GaPoBr [Pnnm] by r²SCAN+rVV10 shifted to the HSE06 gap → static refractive index n(0) 2.69, clamped-ion dielectric permittivity ε(∞) 7.26, refractive index n (λ = 589 nm) 3.13, static electronic birefringence 0.313, optical anisotropy Δn (589 nm) 0.764, photon energy at which the direct absorption coefficient reaches 1 μm⁻¹ 2.09 eV